{"formula": "Y2NbIr4Ge3", "sg": "P-4m2", "xc": "DFT (r2SCAN)", "volume per atom [A^3/atom]": 18.1}
{"formula": "cubic ScAs(100) deposited on monoclinic Bi₂In₄S₉(001)", "xc": "r²SCAN+rVV10", "shortest nearest-neighbor distance across the interface [Å]": 2.60, "interface dipole [eV]": -0.32}
{"formula": "AlB2N2P", "sg": "I-4m2", "case": "at 10 GPa", "xc": "DFT (r2SCAN)", "softest optical mode frequency at q = 0 (negative if unstable) [1/cm]": 292.1, "mean κ_lat (T = 300 K) [W/m-K]": 98.35, "lattice contribution to the thermal conductivity normal to the c axis at 300 K [W/m-K]": 109.6, "mean κ_lat of the monoisotopic crystal at T = 300 K [W/m-K]": 102.0}
{"formula": "Rb₃Y₂TiTe₆", "sg": "No. 12", "xc": "r²SCAN+rVV10", "energy above hull (E_hull) [meV atom⁻¹]": 31, "cohesive energy of the solid [eV per atom]": 4.02, "crystallographic density Dx [g cm⁻³]": 4.91}
{"formula": "Ti₃Ge₇O₂₀", "sg": "No. 65", "xc": "r²SCAN, of the electrons alone, at long wavelengths", "linear birefringence": 0.163, "refraction index": 2.211}
{"formula": "Rb₃K₄O₄", "sg": "No. 38", "xc": "hybrid DFT (HSE06)", "calculated bandgap Eg for a single spin orientation [eV]": 2.83}
{"formula": "CoUS3", "sg": "Pnma", "xc": "DFT (r2SCAN)", "DOS(EF) [per eV per atom]": 0.28}
{"formula": "Na4Fe5Ge7O24", "sg": "P1", "case": "(1-10) surface, on: anion", "xc": "r²SCAN+U", "adsorption energy of atomic hydrogen on a surface anion [eV]": -2.38}
{"formula": "ScCrIr₄Ga₂", "sg": "No. 123", "xc": "r²SCAN + SOC", "Cr orbital magnetic moment (spin quantization axis along c) [μB]": 0.032, "m_orb(Cr) for M ∥ a [μB]": 0.060}
{"formula": "P4/nmm BiOF(001) on Fm-3m NaI(110)", "xc": "r²SCAN+rVV10", "work of separation [J/m^2]": 0.40, "shortest nearest-neighbor distance across the interface [Å]": 2.23, "interface dipole [eV]": -0.21}
{"formula": "TiZn₂", "sg": "No. 189", "xc": "DFT (r2SCAN)", "remark": "doubtful: the average over energy may be far from the value at the Fermi level itself, and can even change the other way", "N(E) within ~0.2 eV of EF [states/eV per atom]": 0.486}
{"formula": "TaN(101̄0) (P6̄m2) deposited on tetragonal LaCuOS(001)", "xc": "r²SCAN+rVV10", "shortest nearest-neighbor distance across the interface [Å]": 1.95, "interface dipole [eV]": 0.99}
{"formula": "BaMgS₂", "sg": "No. 43", "xc": "r²SCANh", "volume per atom [A^3/atom]": 27.2}
{"formula": "3R-WS2", "sg": "R3m", "case": "+1% uniaxial strain along [11-20], other dimensions held", "experiment": "unstrained WS2 (3R, R3m): smallest direct gap 2.06 eV (77 K, A exciton transition energy, exciton binding not added)", "xc": "r²SCAN0", "calculated direct band gap [eV]": 3.015}
{"formula": "NdIr₂B₂", "sg": "No. 70", "xc": "DFT (r2SCAN)", "DOS at the Fermi level (SOC included) [per eV per atom]": 0.40}
{"formula": "Cd₂ZnTe₃", "sg": "No. 9", "case": "Te antisite on the Zn site (Te_Zn)", "xc": "hybrid DFT (HSE06)", "remark": "further charges may be stable", "(+2/+1) CTL above the VBM [eV]": 0.18, "(+2/+1) CTL below the CBM [eV]": 1.58, "(+1/0) CTL above the VBM [eV]": 0.54, "(+1/0) CTL below the CBM [eV]": 1.22, "(0/-2) CTL above the VBM [eV]": 1.43, "(0/-2) CTL below the CBM [eV]": 0.33}